As12ScTi10 (space group R3m, no. 160) | r2SCAN meta-GGA | unit-cell volume (hexagonal axes) 1245 Å³ | number of formula units Z 3